DFT results

| compound | symmetry | case | functional | remark | result |
|---|---|---|---|---|---|
| triclinic SeS₂ | P1 | electrons in the conduction band | r²SCAN + spin-orbit coupling | - | Seebeck coefficient at 900 K (doping 1e+18 per cm³) -688 μV/K; Seebeck coefficient at 900 K (doping 1e+19 per cm³) -490 μV/K; Seebeck coefficient at 900 K (doping 1e+20 per cm³) -299 μV/K; Seebeck coefficient at 900 K (doping 1e+21 per cm³) -138 μV/K |
| Mg3Ta2O8 | C2/c | holes | r²SCAN + spin-orbit coupling | - | Seebeck coefficient at 900 K (doping 1e+18 per cm³) 843 μV/K; Seebeck coefficient at 900 K (doping 1e+19 per cm³) 645 μV/K; Seebeck coefficient at 900 K (doping 1e+20 per cm³) 446 μV/K; Seebeck coefficient at 900 K (doping 1e+21 per cm³) 248 μV/K |
| monoclinic TiHf₂Mg₃N₆ | C2/m | electrons in the conduction band | HSE06 + spin-orbit coupling | - | Seebeck coefficient at 900 K (doping 1e+18 per cm³) -658 μV/K; Seebeck coefficient at 900 K (doping 1e+19 per cm³) -460 μV/K; Seebeck coefficient at 900 K (doping 1e+20 per cm³) -266 μV/K; Seebeck coefficient at 900 K (doping 1e+21 per cm³) -99 μV/K |
| orthorhombic TiMgN₂ | Pnma | holes | HSE06 + spin-orbit coupling | - | Seebeck coefficient at 900 K (doping 1e+18 per cm³) 542 μV/K; Seebeck coefficient at 900 K (doping 1e+19 per cm³) 345 μV/K; Seebeck coefficient at 900 K (doping 1e+20 per cm³) 163 μV/K |
| hexagonal KAs₄O₆N₃ | P6/mmm | holes | r²SCAN + spin-orbit coupling | - | Seebeck coefficient at 900 K (doping 1e+18 per cm³) 774 μV/K; Seebeck coefficient at 900 K (doping 1e+19 per cm³) 576 μV/K; Seebeck coefficient at 900 K (doping 1e+20 per cm³) 377 μV/K; Seebeck coefficient at 900 K (doping 1e+21 per cm³) 175 μV/K |
| C14H18CdO12S2 | P-1 | electrons | r²SCAN + spin-orbit coupling | - | Seebeck coefficient at 900 K (doping 1e+18 per cm³) -719 μV/K; Seebeck coefficient at 900 K (doping 1e+19 per cm³) -521 μV/K; Seebeck coefficient at 900 K (doping 1e+20 per cm³) -322 μV/K; Seebeck coefficient at 900 K (doping 1e+21 per cm³) -114 μV/K |
| rhombohedral Ru₃Nb₂Si₂ | R3m | holes | r²SCAN + spin-orbit coupling | The undoped crystal's own electrons and holes change the coefficient by 10 μV/K or more up to 10¹⁸ per cm³ at 300 K, up to 10²⁰ at 600 K and up to 10²⁰ at 900 K, and the second set's often at heavier doping and lower temperature too. Those values, of which some even have their sign reversed, hang on the gap, and on giving electrons and holes the same relaxation time. HSE06 gives these bands a gap of 0.65 eV | Seebeck coefficient at 900 K (doping 1e+18 per cm³) -82 μV/K; Seebeck coefficient at 900 K (doping 1e+19 per cm³) -57 μV/K; Seebeck coefficient at 900 K (doping 1e+20 per cm³) 175 μV/K; Seebeck coefficient at 900 K (doping 1e+21 per cm³) 197 μV/K |
| hexagonal Ni₃Cs₂S₄ | P6₃/mmc | electrons in the conduction band | r²SCAN + spin-orbit coupling | The undoped crystal's own electrons and holes change the coefficient by 10 μV/K or more up to 10¹⁸ per cm³ at 900 K, and the second set's often at heavier doping and lower temperature too. Those values hang on the gap, and on giving electrons and holes the same relaxation time. r2SCAN usually makes a gap too narrow | Seebeck coefficient at 900 K (doping 1e+18 per cm³) -585 μV/K; Seebeck coefficient at 900 K (doping 1e+19 per cm³) -574 μV/K; Seebeck coefficient at 900 K (doping 1e+20 per cm³) -383 μV/K; Seebeck coefficient at 900 K (doping 1e+21 per cm³) -184 μV/K |